DFT results

Al4 Cu3 Ga1 Y2 (P-4m2) by DFT-r2SCAN → energy above the hull (EAH) 46 meV atom⁻¹, cohesion energy 4.20 eV per atom, density of states at the Fermi level 0.34 per eV per atom, unrenormalized Sommerfeld coefficient γ_0 8.0 mJ/(mol K²), ρ 5.20 g/cm³
Ag2 In1 Pt1 (P4/mmm) by DFT-r2SCAN → energy above the hull (EAH) 96 meV atom⁻¹, cohesion energy 3.67 eV per atom, density of states at the Fermi level 0.34 per eV per atom, unrenormalized Sommerfeld coefficient γ_0 3.16 mJ/(mol K²), ρ 12.52 g/cm³, formation energy with SOC -0.197 eV per atom
Ga3 Pd2 Rh1 Sc3 (P-62m) by DFT-r2SCAN → energy above the hull (EAH) 10 meV atom⁻¹, cohesion energy 4.71 eV per atom, density of states at the Fermi level 0.65 per eV per atom, unrenormalized Sommerfeld coefficient γ_0 13.77 mJ/(mol K²), ρ 7.20 g/cm³
Ge3 La2 Pd4 Sn1 (P-4m2) by DFT-r2SCAN → energy above the hull (EAH) 15 meV atom⁻¹, cohesion energy 4.78 eV per atom, density of states at the Fermi level 0.60 per eV per atom, unrenormalized Sommerfeld coefficient γ_0 14.1 mJ/(mol K²), ρ 8.52 g/cm³, formation energy with SOC -0.863 eV per atom
Co1 La2 Sr1 (R3m) by DFT-r2SCAN → energy above the hull (EAH) 79 meV atom⁻¹, cohesion energy 3.56 eV per atom, density of states at the Fermi level 0.73 per eV per atom, unrenormalized Sommerfeld coefficient γ_0 6.88 mJ/(mol K²), ρ 4.79 g/cm³
Mg3 Rh2 Y3 Zn1 (P-62m) by DFT-r2SCAN → energy above the hull (EAH) 30 meV atom⁻¹, cohesion energy 3.83 eV per atom, density of states at the Fermi level 0.60 per eV per atom, unrenormalized Sommerfeld coefficient γ_0 12.69 mJ/(mol K²), ρ 5.34 g/cm³
Ba2 Bi1 Ce1 O6 (R-3) by DFT-r2SCAN → energy above the hull (EAH) 32 meV atom⁻¹, cohesion energy 5.42 eV per atom, density of states at the Fermi level 0.41 per eV per atom, unrenormalized Sommerfeld coefficient γ_0 9.7 mJ/(mol K²), ρ 7.07 g/cm³, formation energy with SOC -2.633 eV per atom
Ti3Cu4Si6 (I4/mmm) by DFT-r2SCAN → energy above the hull (EAH) 11 meV atom⁻¹, cohesion energy 4.83 eV per atom, density of states at the Fermi level 0.27 per eV per atom, unrenormalized Sommerfeld coefficient γ_0 8.2 mJ/(mol K²), ρ 5.38 g/cm³
BaPd2PtAs2 (I4/mmm) by DFT-r2SCAN → energy above the hull (EAH) 84 meV atom⁻¹, cohesion energy 4.32 eV per atom, density of states at the Fermi level 0.41 per eV per atom, unrenormalized Sommerfeld coefficient γ_0 5.82 mJ/(mol K²), ρ 8.26 g/cm³, formation energy with SOC -0.694 eV per atom
Ti8FeNi3 (P4/mmm) by DFT-r2SCAN → energy above the hull (EAH) 19 meV atom⁻¹, cohesion energy 4.90 eV per atom, density of states at the Fermi level 0.76 per eV per atom, unrenormalized Sommerfeld coefficient γ_0 21.5 mJ/(mol K²), ρ 5.94 g/cm³
Mg1 N1 Ni2 Rh1 (P4/mmm) by DFT-r2SCAN → energy above the hull (EAH) 114 meV atom⁻¹, cohesion energy 4.44 eV per atom, density of states at the Fermi level 0.79 per eV per atom, unrenormalized Sommerfeld coefficient γ_0 9.35 mJ/(mol K²), ρ 7.41 g/cm³
Co1 Ni1 V2 (P4/mmm) by DFT-r2SCAN → energy above the hull (EAH) 63 meV atom⁻¹, cohesion energy 4.80 eV per atom, density of states at the Fermi level 0.86 per eV per atom, unrenormalized Sommerfeld coefficient γ_0 8.12 mJ/(mol K²), ρ 7.86 g/cm³
Mg5AuZn4 (P4/mmm) by DFT-r2SCAN → energy above the hull (EAH) 90 meV atom⁻¹, cohesion energy 1.97 eV per atom, density of states at the Fermi level 0.29 per eV per atom, unrenormalized Sommerfeld coefficient γ_0 6.9 mJ/(mol K²), ρ 5.54 g/cm³, formation energy with SOC -0.185 eV per atom
Ce1 N2 Pu1 (R-3m) by DFT-r2SCAN → energy above the hull (EAH) 0.0 meV atom⁻¹, cohesion energy 5.85 eV per atom, density of states at the Fermi level 0.43 per eV per atom, unrenormalized Sommerfeld coefficient γ_0 4.08 mJ/(mol K²), ρ 10.89 g/cm³, formation energy with SOC -1.657 eV per atom
Au1 Ge2 La1 (Cmcm) by DFT-r2SCAN → energy above the hull (EAH) 35 meV atom⁻¹, cohesion energy 4.48 eV per atom, density of states at the Fermi level 0.30 per eV per atom, unrenormalized Sommerfeld coefficient γ_0 2.80 mJ/(mol K²), ρ 8.96 g/cm³, formation energy with SOC -0.716 eV per atom
La1 Mg9 Sr2 (R-3m) by DFT-r2SCAN → energy above the hull (EAH) 30 meV atom⁻¹, cohesion energy 1.99 eV per atom, density of states at the Fermi level 0.67 per eV per atom, unrenormalized Sommerfeld coefficient γ_0 19.1 mJ/(mol K²), ρ 2.56 g/cm³
La1 Nb1 Y1 (P4/nmm) by DFT-r2SCAN → energy above the hull (EAH) 121 meV atom⁻¹, cohesion energy 4.71 eV per atom, density of states at the Fermi level 1.09 per eV per atom, unrenormalized Sommerfeld coefficient γ_0 7.68 mJ/(mol K²), ρ 6.11 g/cm³
Y2Co17H3 (R-3m) by DFT-r2SCAN → energy above the hull (EAH) 90 meV atom⁻¹, cohesion energy 4.44 eV per atom, density of states at the Fermi level 0.77 per eV per atom, unrenormalized Sommerfeld coefficient γ_0 39.8 mJ/(mol K²), ρ 8.11 g/cm³
Bi2 K3 Mn1 Se6 (C2/m) by r2SCAN+rVV10 → energy above the hull (EAH) 52 meV atom⁻¹, cohesion energy 3.22 eV per atom, density of states at the Fermi level 0.15 per eV per atom, unrenormalized Sommerfeld coefficient γ_0 4.3 mJ/(mol K²), ρ 5.23 g/cm³, formation energy with SOC -0.879 eV per atom
LaPdAl6 (P4/mmm) by DFT-r2SCAN → energy above the hull (EAH) 0.0 meV atom⁻¹, cohesion energy 4.24 eV per atom, density of states at the Fermi level 0.24 per eV per atom, unrenormalized Sommerfeld coefficient γ_0 4.48 mJ/(mol K²), ρ 4.33 g/cm³
AuSn2Te (R3m) by r2SCAN+rVV10 → energy above the hull (EAH) 107 meV atom⁻¹, cohesion energy 3.42 eV per atom, density of states at the Fermi level 0.38 per eV per atom, unrenormalized Sommerfeld coefficient γ_0 3.60 mJ/(mol K²), ρ 8.88 g/cm³, formation energy with SOC -0.099 eV per atom
La2Pt4CuGe3 (P-4m2) by DFT-r2SCAN → energy above the hull (EAH) 8 meV atom⁻¹, cohesion energy 5.57 eV per atom, density of states at the Fermi level 0.41 per eV per atom, unrenormalized Sommerfeld coefficient γ_0 9.6 mJ/(mol K²), ρ 11.6 g/cm³, formation energy with SOC -0.943 eV per atom
ZrSi2-type LuGe2 by DFT-r2SCAN → energy above the hull (EAH) 8 meV atom⁻¹, cohesion energy 4.62 eV per atom, density of states at the Fermi level 0.37 per eV per atom, unrenormalized Sommerfeld coefficient γ_0 2.64 mJ/(mol K²), ρ 8.88 g/cm³
ScNiCuSi2 (I-4m2) by DFT-r2SCAN → energy above the hull (EAH) 3 meV atom⁻¹, cohesion energy 5.05 eV per atom, density of states at the Fermi level 0.36 per eV per atom, unrenormalized Sommerfeld coefficient γ_0 4.25 mJ/(mol K²), ρ 5.27 g/cm³
Mg2 Pd4 Sc1 Y1 (R-3m) by DFT-r2SCAN → energy above the hull (EAH) 20 meV atom⁻¹, cohesion energy 4.30 eV per atom, density of states at the Fermi level 0.51 per eV per atom, unrenormalized Sommerfeld coefficient γ_0 9.60 mJ/(mol K²), ρ 7.04 g/cm³
Ba1 Ni1 Zn1 (P4/nmm) by r2SCAN+rVV10 → energy above the hull (EAH) 99 meV atom⁻¹, cohesion energy 3.01 eV per atom, density of states at the Fermi level 0.70 per eV per atom, unrenormalized Sommerfeld coefficient γ_0 4.95 mJ/(mol K²), ρ 5.54 g/cm³
In3 Rh1 Sc4 (P4/mmm) by DFT-r2SCAN → energy above the hull (EAH) 17 meV atom⁻¹, cohesion energy 4.27 eV per atom, density of states at the Fermi level 0.55 per eV per atom, unrenormalized Sommerfeld coefficient γ_0 10.48 mJ/(mol K²), ρ 6.22 g/cm³
Ca2 Ga3 In1 Rh4 (P-4m2) by DFT-r2SCAN → energy above the hull (EAH) 30 meV atom⁻¹, cohesion energy 4.38 eV per atom, density of states at the Fermi level 0.35 per eV per atom, unrenormalized Sommerfeld coefficient γ_0 8.4 mJ/(mol K²), ρ 7.19 g/cm³
Au5 Cu1 Mg4 (P4/mmm) by DFT-r2SCAN → energy above the hull (EAH) 11 meV atom⁻¹, cohesion energy 3.28 eV per atom, density of states at the Fermi level 0.25 per eV per atom, unrenormalized Sommerfeld coefficient γ_0 5.9 mJ/(mol K²), ρ 11.3 g/cm³, formation energy with SOC -0.507 eV per atom
Ba2 Ir1 O12 Pt3 (C2/m) by DFT-r2SCAN → energy above the hull (EAH) 46 meV atom⁻¹, cohesion energy 4.68 eV per atom, density of states at the Fermi level 0.26 per eV per atom, unrenormalized Sommerfeld coefficient γ_0 11.0 mJ/(mol K²), ρ 8.40 g/cm³, formation energy with SOC -1.243 eV per atom
Ag2 F8 Hg1 Rh1 (P2/m) by DFT-r2SCAN → energy above the hull (EAH) 13 meV atom⁻¹, cohesion energy 3.10 eV per atom, density of states at the Fermi level 0.38 per eV per atom, unrenormalized Sommerfeld coefficient γ_0 10.7 mJ/(mol K²), ρ 6.26 g/cm³, formation energy with SOC -1.545 eV per atom
LaFeN3 (P-1) by DFT-r2SCAN → energy above the hull (EAH) 150 meV atom⁻¹, cohesion energy 5.26 eV per atom, density of states at the Fermi level 0.07 per eV per atom, unrenormalized Sommerfeld coefficient γ_0 0.85 mJ/(mol K²), ρ 5.94 g/cm³